Calculated properties

wurtzite MgTe [P6<sub>3</sub>mc]
functional: PET-MAD-S 1.6 (machine-learned potential)
volume of the conventional unit cell (4 atoms): 135.3 Å³

L21 GaTiCo<sub>2</sub>
functional: B3LYP
conventional cell volume: 208.0 Å³
number of formula units Z: 4

Y<sub>3</sub>Pt<sub>2</sub>Ni intermetallic [P4/mmm]
functional: r²SCAN
cell volume (6 atoms): 123.1 Å³

PbB<sub>2</sub>SnO<sub>6</sub> [R-3]
functional: PET-OMAD-S (machine-learned potential)
unit cell volume (hexagonal axes, Z = 3): 362.7 Å³